Calculated properties

compound; space group; theory; result
cubic Ta₄GeC₃; P4̄3m, no. 215; PET-OMAD-S (machine-learned potential); unit cell volume (Z = 1) 127.1 Å³
CsHSeO4; P21/c; SevenNet-0 (machine-learned potential); "unit cell volume 542.9 Å³; number of formula units Z 4; volume per atom 19.39 Å³"
orthorhombic PSbO₄; Cmmm, no. 65; r2SCAN; "unit cell volume 128.6 Å³; number of formula units Z 2"
BaNiO3-type TiBaSe₃; -; optPBE-vdW; "unit cell volume (Z = 2) 264.9 Å³; volume per atom 26.49 Å³"
Y3MnAl4O12; Ibca; r2SCAN+U; "unit cell volume 1771 Å³; number of atoms in the cell 160"
BiCrF6; R-3; r2SCAN+U; "unit cell volume (hexagonal axes) 351.4 Å³; number of atoms in the cell 24"
orthorhombic ZrGeO₄; Cmmm, no. 65; PBE; unit cell volume (12 atoms) 137.7 Å³
orthorhombic ordered Sn₀.₈₇₅Ge₀.₁₂₅O₂; Immm, no. 71; r2SCAN; "unit cell volume 563.0 Å³; number of atoms in the cell 48; volume per atom 11.73 Å³"
LiZn; Pm-3m; PBEsol; "unit cell volume 28.07 Å³; number of formula units Z 1"
trigonal CdPb₂Se₃; P3̄m1, no. 164; PBEsol; "unit cell volume 157.7 Å³; number of atoms in the cell 6"
YU2O7; I4; r2SCAN; "unit cell volume 1233 Å³; number of formula units Z 10"
cubic AgCs₂SbCl₆; -; PBEsol; "unit cell volume 1180 Å³; number of atoms in the cell 40; volume per atom 29.49 Å³"
cubic perovskite CaRbF₃; -; AM05; "unit cell volume 89.35 Å³; number of formula units Z 1"
tetragonal CuBO₂; I4̄2d, no. 122; r2SCAN; "unit cell volume (16 atoms) 128.3 Å³; volume per atom 8.020 Å³"
LaSn2Bi; P4/mmm; r2SCAN+rVV10; unit cell volume (4 atoms) 114.2 Å³
W5TaNi2; P-4m2; HSE06; "unit cell volume 118.4 Å³; number of atoms in the cell 8; volume per atom 14.80 Å³"